Simulation summary

Compound & Symmetry & Method & Remark & Result \\
\hline
tetragonal GaHg$_{2}$LiSe$_{4}$ & I-4 & PET-OMat-S+D3(BJ) (machine-learned potential) & - & volume of the unit cell 412.5 Å³; number of atoms in the cell 16 \\
monoclinic YLa$_{4}$Si$_{2}$O$_{12}$ & Cm & SevenNet-0 (machine-learned potential) & - & unit-cell volume (38 atoms) 536.4 Å³ \\
tetragonal ordered Si$_{0.75}$Ge$_{0.25}$O$_{2}$ & P-4m2 & DFT-PBE & - & cell volume 218.7 Å³; number of atoms in the cell 12; volume per atom 18.23 Å³ \\
orthorhombic GaSbSeS$_{2}$ & Cmc2$_{1}$ & optB88-vdW & - & volume of the conventional unit cell 521.2 Å³; number of atoms in the cell 20; volume per atom 26.06 Å³ \\
cubic NdB$_{6}$ & Pm-3m & revPBE+D3 & - & unit cell volume 68.81 Å³; number of formula units Z 1 \\
rhombohedral Ga$_{2}$Al$_{3}$Zn$_{3}$ & R-3m & DFT (LDA) & - & unit cell volume (hexagonal axes) 366.3 Å³; number of formula units Z 3; volume per atom 15.26 Å³ \\
orthorhombic Sn$_{4}$NiSb$_{5}$ & Fmmm & DFT-PBEsol & - & unit cell volume (Z = 4) 1042 Å³ \\
monoclinic BiNaS$_{2}$ & C2/c & r2SCAN+rVV10 & - & cell volume V 744.0 Å³; number of atoms in the cell 32 \\
monoclinic W$_{3}$Mg$_{4}$TeO$_{16}$ & P2 & DFT (r2SCAN) & - & conventional cell volume 262.8 Å³; number of atoms in the cell 24 \\
cubic ReRb$_{2}$Cl$_{6}$ & Fm-3m & DFT-PBEsol & not the ground state & volume of the unit cell (Z = 4) 983.6 Å³ \\
monoclinic In$_{15}$HoSb$_{16}$ & Cm & r2SCAN+rVV10 & - & unit cell volume (Z = 2) 2248 Å³; volume per atom 35.13 Å³ \\
NbPS & Immm & DFT (r2SCAN) & - & volume of the unit cell 196.2 Å³; number of atoms in the cell 12 \\